{"compound": "Cd31SnSe24S8", "space_group": "P1", "system": "(110) surface", "method": "r2SCAN", "surface energy per unit area [J/m²]": 0.31}
{"compound": "MgAlPS", "space_group": "R3m", "system": "(11-20) facet", "method": "r2SCAN", "surface energy per unit area [J/m²]": 0.83}